Simulation summary

According to PBE0, the P–F complex (P_Si–F_O) in quartz (silicon dioxide) (P3₂21, no. 154) has a binding energy E_b (F_O (q = -1) + P_Si (q = +1) -> (F_O–P_Si) (q = 0), > 0 is attractive) of 3.05 eV.

At the HSE06 level, the vacancy–Si complex (V_Ga–Si_Ga) in indium gallium zinc oxide (InGaZnO₄) (P2/m, no. 10) (ordered arrangement of the alloy atoms) (remark: Si_Ga–v_Ga can rearrange into a lower defect; the host may rearrange around v_Ga(0); v_Ga can rearrange into a lower defect) shows a binding energy E_b (E_F = E_v + E_g/2, > 0 is attractive) of 0.98 eV and a binding energy E_b (neutral pair from neutral constituents, > 0 is attractive) of 2.14 eV.

At the r2SCAN level, the Ti–C complex (Ti_Zr–C_O) in monoclinic zirconium oxide (P2₁/c, no. 14) (remark: some electrons of C_O–Ti_Zr(-3) may be the host's own) shows a binding energy E_b (C_O (q = -2) + Ti_Zr (q = -1) -> (C_O–Ti_Zr) (q = -3), > 0 is attractive) of -0.43 eV.

According to HSE06, the F–N complex (Fᵢ–N_O) in monoclinic hafnium dioxide (remark: N_O–F_i can rearrange into a lower defect; F_i can rearrange into a lower defect) has a binding energy E_b (E_F = E_v + E_g/2, > 0 is attractive) of -0.12 eV and a binding energy E_b (n-type limit, E_F = E_c, > 0 is attractive) of -0.12 eV.